First-principles data

formula & symmetry & case & functional & remark & result \\
\hline
Sc2Rh2In & Immm & - & r²SCAN & - & bulk modulus 124 GPa \\
TiW2Al5 & P4/mmm & +1% uniaxial strain along [110] & HSE12s & - & calculated band gap 0.00 eV \\
TaMnIrAl & F-43m & under uniaxial strain of +1.5% in the [111] direction, other dimensions fixed & r²SCAN & without LO-TO splitting & highest zone-center phonon frequency 315 cm⁻¹ \\
ordered Rb0.5Li0.5BH4 & Cmc21 & - & r²SCAN & - & formation energy -0.41 eV per atom \\
Cs2NbF6 & C2/m & - & r²SCAN & - & hole mass (along b) 12 m_e \\
ScSnS3 & P3112 & - & r²SCAN, without spin-orbit coupling, averaged at 300 K, over all directions & - & mean hole mass 0.57 mₑ \\
Sc2Hf2CoIrCu2 & P-4m2 & under biaxial strain of +1.5% in the (100) plane & PET-OMat-S (machine-learned potential) & - & volume 17.0 Å³ per atom \\
IGZO & P2/m & nearest-neighbor Sn_In–Sn_In pair, ordered mixed crystal & PBE0 & - & binding energy (positive if they attract) (Sn_In(+1) + Sn_In(+1) → Sn_In–Sn_In(+2)) -0.44 eV \\
Y2Ag2Al3 & C2/m & - & r²SCAN & - & plasma frequency 3.41 eV; rms Fermi velocity 4.89 ×10⁵ m/s; resistivity times mean free path 22.0 ×10⁻¹⁶ Ω m²; lowest plasma frequency 2.83 eV; highest plasma frequency 3.80 eV; resistivity times mean free path along best axis 17.4 ×10⁻¹⁶ Ω m² \\
Mo3Cr3Si2 & R32 & - & r²SCAN & - & nearest neighbours (Mo–Cr) 2.36 Å; nearest neighbours (Cr–Si) 2.58 Å \\
AcMg3Sb3 & R-3 & - & r²SCAN+rVV10 & - & net magnetic moment 0.00 μB per atom \\
La5Ga2Ge5 & C2/m & - & r²SCAN & - & unscreened plasma energy of free electrons 2.11 eV; least unscreened plasma energy over polarisations 1.96 eV; lowest plasmon 13.32 eV; sunlight absorbed by an opaque piece 47 %; daylight through a 10 nm film 25 %; width of hyperbolic range 0.00 eV \\